r²SCAN+rVV10 run on Sc3OsC4 (Immm) finished: largest principal plasma frequency = 5.14 eV
r²SCAN+rVV10 run on HfSc2MgDy6S14 (#6) finished: largest principal plasma frequency = 3.12 eV, ratio of the highest to the intermediate plasma energy ħω_p = 4.8